Computed values

Co<sub>4</sub>Pt<sub>5</sub>Ni<sub>4</sub> (I4/m) by MACE-MPA-0 (machine-learned potential) → volume of the conventional unit cell (26 atoms) 339.3 Å³, volume per atom 13.05 Å³
RuCu5 (P4/mmm) by PET-OMAD-S (machine-learned potential) → volume of the conventional unit cell 70.58 Å³, number of atoms in the cell 6
TiVInC (P-3m1) by DFT-PBEsol → volume of the conventional unit cell 110.4 Å³, number of formula units Z 2, volume per atom 13.80 Å³
Y<sub>2</sub>CoTi<sub>2</sub>N<sub>5</sub> (C2/m) by DFT-r2SCAN → volume of the conventional unit cell 462.8 Å³, number of atoms in the cell 40, volume per atom 11.57 Å³
MgPt<sub>2</sub>Cu (Fm-3m) by DFT-PBE → volume of the conventional unit cell (16 atoms) 235.5 Å³
RuSi (ruthenium monosilicide) (F-43m) by r2SCAN-L → volume of the conventional unit cell 149.6 Å³, number of atoms in the cell 8
Ta<sub>3</sub>B (P4<sub>2</sub>/n) by DFT-r2SCAN → volume of the conventional unit cell (32 atoms) 474.6 Å³
Mg<sub>4</sub>SbS<sub>2</sub>Br (I-42m) by r2SCAN+rVV10 → volume of the conventional unit cell 427.5 Å³, number of atoms in the cell 16
nickeline (nickel arsenide) by DFT-PBEsol → volume of the conventional unit cell 55.44 Å³, number of atoms in the cell 4
SrIn4Bi2 (C2/m) by DFT-PBEsol → volume of the conventional unit cell (Z = 2) 396.4 Å³, volume per atom 28.32 Å³
Zn12HfGe5O24 (P1) by r2SCANh → volume of the conventional unit cell 562.4 Å³, number of atoms in the cell 42
GaBiSe2Te (P3m1) by r2SCAN+D3(BJ) → volume of the conventional unit cell 134.3 Å³, number of atoms in the cell 5